Calculations on the cubic tantalum(100)/cubic barium selenide (100) interface with r2SCAN+rVV10 (remark: this method failed a lab check: work of separation) yield a work of interfacial separation of 1.11 J/m2.
Calculations on the cubic cesium hydride (111)/orthorhombic Ag₃PSe₄(010) interface with r2SCAN+rVV10 yield a work of interfacial separation of 0.202 J/m2, a minimum atom–atom distance between film and substrate of 3.68 Å and an interfacial dipole energy of -2.06 eV.
Calculations on the hexagonal Ta₂AlC(0001)/cubic silver hexafluoroantimonate (110) interface with r2SCAN+rVV10 (remark: this method failed a lab check: work of separation) yield a work of interfacial separation of 3.32 J/m2.